DFT results

| Formula | Space group | Method | Separation of the two highest valence bands in the VBM spin channel [eV] |
|---|---|---|---|
| Cs₂NaCuF₆ | Fm3̄m, no. 225 | r²SCAN | 0.00 |
| PbCrPaO6 | P312 | r²SCAN | 0.23 |